{"compound": "Ba2MgTe3", "space_group": "Pnma", "method": "diffusion Monte Carlo on cohesion (with LDA's fixed nodes, against r2SCAN)", "change in cohesive energy on going from DFT to diffusion QMC [eV/atom]": 0.05}
{"compound": "As2S5", "space_group": "Fdd2", "method": "diffusion Monte Carlo on cohesion (with LDA's fixed nodes, against r2SCAN+rVV10)", "change in cohesive energy on going from DFT to diffusion QMC [eV/atom]": -0.24}
{"compound": "margarite-2M1 (CaAl4Si2O12H2)", "method": "diffusion Monte Carlo on cohesion (with LDA's fixed nodes, against r2SCAN)", "change in cohesive energy on going from DFT to diffusion QMC [eV/atom]": -0.02}